Ag2MgSiTe4 (I-42m) (temperature: 600, bands: hse06, carriers: holes, doping: 19) was studied in r2SCAN's bands fitted to HSE06's (with spin-orbit coupling), where its HSE06 band gap of the underlying bands, including spin–orbit coupling equals 1.19 eV.